Simulation summary

Task: estimate the r²SCAN, from the Fermi surface result for ScPo (P63/mmc).
Answer: mean plasma frequency 2.40 eV

Task: estimate the r²SCAN, from the Fermi surface result for LaCu4 (I-4m2).
Answer: mean plasma frequency 1.84 eV